Simulation summary

DFT (r2SCAN) predicts that NbCrS2O10 (No. 75) (remark: doubtful: the cells may be in different spin or electronic states, so their differences needn't come from the stated change; another spin order may be lower) has a net moment per formula unit of 2.23 μB. DFT (r2SCAN) gives OsK4O5 (No. 5) a magnetic moment of 0.00 μB/formula unit. r²SCAN+rVV10 predicts that CdAg2SiSeS3 (No. 7) has a net magnetic moment of 0.00 μB per formula unit. DFT (r2SCAN) predicts that HfMgS3 (No. 70) has a magnetic moment of 0.00 μB/formula unit. r²SCAN+U gives CoV2O4 (I41/amd) a magnetic moment of 1.00 μB/formula unit. DFT-PBE predicts that Pt3BaB2 (No. 191) has a total spin moment of 0.00 μB/formula unit. DFT-PBE predicts that Ga3Ni9Mo2 (No. 164) has a total magnetic moment of 0.00 μB per formula unit. r²SCAN+rVV10 predicts that SnTl6Br8 (No. 148) has a magnetic moment per formula unit of 0.00 μB. DFT (r2SCAN) gives BeMgSi (No. 129) a net magnetic moment of 0.00 μB/formula unit. DFT (LDA) gives rock-salt CrN (Fm-3m) (remark: not the ground state) a net moment of 1.81 μB/formula unit. PBE0 gives MnPtO4 (C2/m) (remark: another spin order may be lower) a magnetic moment of 3.0 μB per formula unit. DFT (r2SCAN) predicts that Ti2DyO5 (No. 55) (remark: 4f moments left out) has a total magnetic moment of 0.00 μB per formula unit. r²SCAN+rVV10 predicts that Th2NCl2 (No. 164) has a total spin moment of 0.00 μB/formula unit. SCAN gives NbBiO4 (No. 36) a net magnetisation per formula unit of 0.00 μ_B. MGGAC predicts that MnLuLi2Se4 (No. 10) (remark: another spin order may be lower) has a total magnetic moment of 4.0 μB per formula unit. rSCAN gives spinel-type AlFe2O4 a M_tot of 9.00 μB per formula unit.